Simulation summary

Compound & Space group & Method & Result \\
\hline
copper molybdate & P$\bar{1}$, no. 2 & r2SCAN+U & avg. Bader charge (Cu) 1.30 e; avg. Bader charge (Mo) 2.84 e; avg. Bader charge (O) -1.03 e \\
La$_{4}$Ba$_{2}$Sb$_{3}$N$_{2}$ & I4/mmm, no. 139 & r2SCAN+rVV10 & avg. Bader charge (Ba) 1.31 e; avg. Bader charge (La) 1.57 e; avg. Bader charge (Sb) -1.79 e; avg. Bader charge (N) -1.77 e \\
NiSn4 & Ccce & DFT (r2SCAN) & avg. Bader charge (Ni) -0.49 e; avg. Bader charge (Sn) 0.12 e \\
LiRbSiH$_{6}$ & P312, no. 149 & DFT (r2SCAN) & avg. Bader charge (Rb) 0.84 e; avg. Bader charge (Li) 0.88 e; avg. Bader charge (Si) 2.83 e; avg. Bader charge (H) -0.76 e \\
NiCs$_{3}$H$_{5}$ & P4/mbm, no. 127 & DFT (r2SCAN) & avg. Bader charge (Cs) 0.78 e; avg. Bader charge (Ni) 0.21 e; avg. Bader charge (H) -0.51 e \\
Au$_{5}$Pd$_{4}$Fe & C2/m, no. 12 & DFT (r2SCAN) & avg. Bader charge (Fe) 0.84 e; avg. Bader charge (Pd) -0.07 e; avg. Bader charge (Au) -0.12 e \\
RhV$_{3}$C & C2/m, no. 12 & DFT (r2SCAN) & avg. Bader charge (V) 1.08 e; avg. Bader charge (Rh) -1.29 e; avg. Bader charge (C) -1.94 e \\
Cr$_{2}$Ti$_{4}$Ge$_{5}$ & Ibam, no. 72 & DFT (r2SCAN) & avg. Bader charge (Ti) 1.23 e; avg. Bader charge (Cr) 0.53 e; avg. Bader charge (Ge) -1.20 e \\
C$_{19}$H$_{12}$BrN$_{3}$O$_{2}$ & P$\bar{1}$, no. 2 & r2SCAN+rVV10 & avg. Bader charge (C) 0.12 e; avg. Bader charge (H) 0.09 e; avg. Bader charge (O) -0.50 e; avg. Bader charge (N) -0.74 e; avg. Bader charge (Br) -0.10 e \\
C$_{14}$H$_{16}$N$_{2}$S & P$\bar{1}$, no. 2 & r2SCAN+rVV10 & avg. Bader charge (C) 0.08 e; avg. Bader charge (H) 0.09 e; avg. Bader charge (N) -1.32 e; avg. Bader charge (S) 0.17 e \\
Pd$_{2}$RhMg$_{8}$ & C2/m, no. 12 & DFT (r2SCAN) & avg. Bader charge (Mg) 1.45 e; avg. Bader charge (Rh) -4.57 e; avg. Bader charge (Pd) -3.51 e \\
C$_{8}$H$_{34}$Co$_{4}$N$_{4}$O$_{18}$P$_{6}$ & P$\bar{1}$, no. 2 & r2SCAN+rVV10 & avg. Bader charge (N) -1.15 e; avg. Bader charge (H) 0.06 e; avg. Bader charge (Co) 1.39 e; avg. Bader charge (C) 0.28 e; avg. Bader charge (P) 3.66 e; avg. Bader charge (O) -1.52 e \\
Al$_{5}$Ba$_{5}$P & P$\bar{6}$m2, no. 187 & DFT (r2SCAN) & avg. Bader charge (Ba) 1.07 e; avg. Bader charge (Al) -0.68 e; avg. Bader charge (P) -1.95 e \\
CuPb$_{2}$Cl$_{6}$ & P2$_{1}$/c, no. 14 & r2SCAN+U+rVV10 & avg. Bader charge (Pb) 1.37 e; avg. Bader charge (Cu) 1.01 e; avg. Bader charge (Cl) -0.63 e \\
AgPt$_{9}$Rh$_{2}$ & P4/mmm, no. 123 & DFT (r2SCAN) & avg. Bader charge (Rh) 0.31 e; avg. Bader charge (Pt) -0.10 e; avg. Bader charge (Ag) 0.32 e \\
AuSc$_{4}$C$_{2}$Sb & P$\bar{6}$m2, no. 187 & DFT (r2SCAN) & avg. Bader charge (Sc) 1.67 e; avg. Bader charge (Au) -1.20 e; avg. Bader charge (C) -2.23 e; avg. Bader charge (Sb) -1.02 e \\